Simulation summary

formula, symmetry, method, result
MgNbAl4, "F-43m, cubic", PBEsol, unit cell volume (Z = 4) 398.3 Å³; volume per atom 16.60 Å³
MgHgZn6S8, P3m1, PBEsol, unit cell volume 325.4 Å³; number of atoms in the cell 16
PdSi6, "Cm, monoclinic", r2SCAN, unit cell volume (Z = 22) 2915 Å³; volume per atom 18.93 Å³
K2SnO3, "Pnma, orthorhombic", r2SCAN, unit cell volume 418.8 Å³; number of formula units Z 4
Y6In2N, Fm-3m, r2SCAN, unit cell volume (Z = 4) 918.4 Å³
Er2Ru2Pb, Cmmm, r2SCAN, unit cell volume 226.1 Å³; number of formula units Z 2; volume per atom 22.61 Å³
Al4Se4TeS, Pmm2, PBEsol, unit cell volume (20 atoms) 547.3 Å³
Mn14RuCo, "P4/mmm, tetragonal", PBEsol, unit cell volume 168.5 Å³; number of formula units Z 1